DFT results

Ga5AlAs6 (P3m1), gallium-site indium (site 3 of 5), substituted fraction x = 1/15 | vdW-DF (remark: doubtful: it includes the strain energy of another functional's geometry) | substitution energy 0.35 eV
Ti2VSb (P42/mmc) | DFT-r2SCAN | maximum atomic magnetic moment μ_max 1.79 μB | saturation magnetisation μ_0M_s 0.00 T | magnitude of the spin polarisation of the Fermi-level density of states 0.0 % | energy of the lowest non-ferromagnetic order relative to the ferromagnetic state -149 meV per magnetic atom
La3Re2N7 (I4/mmm) | DFT-r2SCAN | E_f -1.08 eV/atom
Ni2Cu3 (C2/m), (001) facet, 15.9 Å slab | PW91 | WF 4.46 eV
Zr2Cu3Be (P63/mmc) | DFT-r2SCAN | density 7.32 g/cm³ | formation energy with respect to competing phases 84 meV atom⁻¹ | cohesive energy 4.61 eV/atom | electronic DOS g(EF) 0.81 per eV per atom
K2HgO2 (I4/mmm) | r2SCAN+rVV10 | density 5.00 g/cm³ | formation energy with respect to competing phases -220 meV atom⁻¹ | cohesive energy 2.88 eV/atom
CaAuN (F-43m) | DFT-r2SCAN | magnetic moment per atom 0.00 μB/atom
La3Ni4Zn4 (Immm) | DFT-PBE | volume per atom 18.8 Å³/atom